interface between LuO1.29N0.14 and 4H-SiC
functional: r²SCAN with hybrid band edges
remark: a learned potential made the glass; this method failed a lab check: barrier for electrons
conduction band offset (barrier for electrons): -0.459 eV

P63/mmc Ru(10-10) on F-43m GaP(100)
functional: r²SCAN+rVV10 with HSE06 band edges
remark: this method failed a lab check: a barrier's change between two metals on one substrate
Ec − EF at the interface: 1.53 eV
EF − Ev at the interface: 0.68 eV